DFT results

Q: What does r²SCAN give for Mg$_{2}$Co$_{5}$B$_{4}$ (space group Fmmm, no. 69)?
A: The colour CIELAB (L*) is 75, the colour CIELAB (a*) is 1, the colour CIELAB (b*) is 5 and the colour CIELAB (C*) is 5.

Q: What does r²SCAN give for Ce$_{3}$MnGaS$_{7}$ (space group P6$_{3}$, no. 173)?
A: The magnetic moment is 0.00 μB per atom.

Q: What does r²SCAN give for Hf$_{3}$Pb (space group Pm$\bar{3}$n, no. 223)?
A: The calculated band gap is 0.00 eV.

Q: What does r²SCAN give for Pd6Pt2Sb (space group Immm)?
A: The mean interband ε2 from 800 to 2500 nm is 53.

Q: What does r2SCAN+rVV10 give for C$_{18}$H$_{30}$CdN$_{4}$O$_{6}$S$_{2}$ (space group P$\bar{1}$, no. 2)?
A: The field gradient Vzz (Cd) is 11.8 ×10²¹ V/m², the field gradient's asymmetry (Cd) is 0.60, the field gradient Vzz (S) is 1.11 ×10²¹ V/m², the field gradient's asymmetry (S) is 0.78, the quadrupole coupling size (S) is 1.86 MHz and the highest NQR line (S) is 1.02 MHz.

Task: estimate the LDA against the same mixture relaxed again result for Mg$_{2}$HfN$_{2}$ (space group P$\bar{3}$m1, no. 164) (compare: mixture).
Answer: energy in LDA above the mixture of its competing phases 80 meV per atom

Q: What does r²SCAN give for AgZn$_{2}$Ga (space group Imm2, no. 44)?
A: The field gradient Vzz (Ag) is -0.92 ×10²¹ V/m², the field gradient's asymmetry (Ag) is 0.20, the field gradient Vzz (Zn) is -1.24 ×10²¹ V/m², the field gradient's asymmetry (Zn) is 0.77, the quadrupole coupling size (Zn) is 3.65 MHz and the highest NQR line (Zn) is 1.00 MHz.

Task: estimate the r²SCAN result for VRhGa$_{2}$ (space group P4/mmm, no. 123).
Answer: electrons per atom (filled shells, V 3d) 4.0, band centre from the Fermi level (filled shells, V 3d) -1.64 eV, electrons per atom (filled shells, Rh 4d) 8.4, band centre from the Fermi level (filled shells, Rh 4d) -3.04 eV, electrons per atom (filled shells, Ga 4s) 1.1 and band centre from the Fermi level (filled shells, Ga 4s) -7.60 eV